Calculated properties

Formula, Space group, Method, Remark, Net moment [μB/formula unit]
NaSr2O6, P42/mnm, r2SCAN, the magnetic order is undecided, 1.00